crystal, symmetry, functional, ΔH_f [eV atom⁻¹]
chalcopyrite zinc tin antimonide, -, r2SCAN+rVV10, -0.08
monoclinic Ag2Mo3Te6, C2/m, r2SCAN+rVV10, -0.12
monoclinic Pd2Ag3Au2, C2/m, DFT-r2SCAN, -0.11
Ca3Ni3Si2, Pnma, DFT-r2SCAN, -0.51